Computed values

Calculations on C2CuK (C2/m, No. 12) with GGA-PBEsol (remark: doubtful: it relaxed to a cell whose proportions differ from the given one's by over 8%) yield a unit-cell volume of 175.2 Å³ and a number of atoms in the cell of 8.

With r²SCAN+D4, we obtain for Cs3As (P63cm) a unit-cell volume of 1132 Å³ and a number of atoms in the cell of 24.

Calculations on GaPt (P6_3/mmc, No. 194) with TPSS yield a unit-cell volume of 67.88 Å³ and a number of atoms in the cell of 4.

With GGA-PBEsol, we obtain for Cr3V4 (Cm, No. 8) a unit-cell volume (Z = 2) of 169.0 Å³.

With GGA-PBEsol, we obtain for Al2N5Sc2Y (R3m, No. 160) a unit-cell volume (hexagonal axes) of 319.1 Å³ and a number of atoms in the cell of 30.

Calculations on Cu3Sc (Fm-3m, No. 225) with HSE yield a unit-cell volume (Z = 4) of 232.2 Å³ and a volume per atom of 14.51 Å³.

Calculations on Cd2Pd3O8 (C2/m) with r²SCAN+U yield a unit-cell volume (26 atoms) of 322.7 Å³.

Calculations on WMoS4 (Cm) with PBE+D3(BJ) yield a unit-cell volume (12 atoms) of 207.3 Å³.

Calculations on F7HfPb (P1, No. 1) with r²SCAN yield a unit-cell volume of 273.4 Å³ and a number of atoms in the cell of 18.

With GGA-PBEsol, we obtain for Si2TiZr (P2_1/m, No. 11) a unit-cell volume of 127.9 Å³ and a number of formula units Z of 2.

With LDA, we obtain for CuAl7 (Fm-3m) a unit-cell volume (Z = 4) of 480.9 Å³.

With CHGNet 0.3.0 (machine-learned potential), we obtain for K2NiF4-type MnO4Sr2 a unit-cell volume of 187.9 Å³ and a number of formula units Z of 2.

With SevenNet-0 (machine-learned potential), we obtain for Cs2SiF6 (Fm-3m) a unit-cell volume (Z = 4) of 743.9 Å³.

Calculations on AuIr2La6Ru (R3, No. 146) with r²SCAN yield a unit-cell volume (hexagonal axes) of 926.1 Å³ and a number of atoms in the cell of 30.

With r²SCAN+rVV10, we obtain for MgSiTe3 (Fdd2, No. 43) a unit-cell volume of 2589 Å³, a number of formula units Z of 16 and a volume per atom of 32.36 Å³.

With GGA-PBEsol, we obtain for Cu3NiPt2 (Pmmm, No. 47) a unit-cell volume (6 atoms) of 75.18 Å³.

With r²SCAN+rVV10, we obtain for sodium tetrathiotantalate (P-43m, No. 215) a unit-cell volume of 320.2 Å³ and a number of formula units Z of 1.

Calculations on CuPt-ordered InGaAs2 (R3m) with rSCAN yield a unit-cell volume (hexagonal axes) of 307.2 Å³, a number of formula units Z of 3 and a volume per atom of 25.60 Å³.

With r²SCAN, we obtain for Ag24O32RhSb7 (P1, No. 1) a unit-cell volume (Z = 1) of 883.8 Å³.

With PET-MAD-S 1.6 (machine-learned potential), we obtain for BiK2S2SbSe2 (Cm, No. 8) a unit-cell volume (Z = 4) of 947.2 Å³ and a volume per atom of 29.60 Å³.

Calculations on cadmium polonide (F-43m, No. 216) with r²SCAN+rVV10 yield a unit-cell volume of 301.6 Å³ and a number of atoms in the cell of 8.

Calculations on As4B2Ga3Sb (R3m, No. 160) with PET-OMAD-S (machine-learned potential) yield a unit-cell volume (hexagonal axes, 30 atoms) of 594.5 Å³ and a volume per atom of 19.82 Å³.

With LAK, we obtain for BaPd2P2 (P4/mmm) a unit-cell volume of 111.1 Å³, a number of atoms in the cell of 5 and a volume per atom of 22.22 Å³.

Calculations on zinc iodate (P2_1, No. 4) with r²SCAN+U+rVV10 yield a unit-cell volume (18 atoms) of 256.1 Å³.

With EAM (force field), we obtain for Fe6PdPt (P4/mmm, No. 123) a unit-cell volume (8 atoms) of 98.42 Å³ and a volume per atom of 12.30 Å³.

Calculations on BaCa2Sr3 (P4/mmm, No. 123) with r²SCAN yield a unit-cell volume (6 atoms) of 318.6 Å³.

With r²SCAN, we obtain for Hf3N6W (Ia-3, No. 206) a unit-cell volume of 975.2 Å³, a number of formula units Z of 8 and a volume per atom of 12.19 Å³.

Calculations on Al2HfN3 (R-3m, No. 166) with r²SCAN yield a unit-cell volume (hexagonal axes) of 213.1 Å³, a number of atoms in the cell of 18 and a volume per atom of 11.84 Å³.

Calculations on PdSi2 (I4/mmm, No. 139) with PET-MAD-S 1.6 (machine-learned potential) (remark: doubtful: it relaxed to a cell whose proportions differ from the given one's by over 8%) yield a unit-cell volume (Z = 2) of 85.83 Å³.

With r²SCAN+U, we obtain for FeHfNiO5 (Pca2_1, No. 29) a unit-cell volume (Z = 8) of 700.8 Å³.

Calculations on AuPt3Y2 (P4mm, No. 99) with HSE12 yield a unit-cell volume of 117.6 Å³ and a number of atoms in the cell of 6.

Calculations on C2GeZr (P3m1, No. 156) with AM05 yield a unit-cell volume (4 atoms) of 56.42 Å³ and a volume per atom of 14.11 Å³.